Computed values

| compound | symmetry | functional | nearest neighbours (Pt–O) [Å] | nearest neighbours (Tl–O) [Å] | nearest neighbours (Na–O) [Å] |
|---|---|---|---|---|---|
| PtTl₂Na₂O₆ | C2/m | r2SCAN | 2.01 | 2.28 | 2.37 |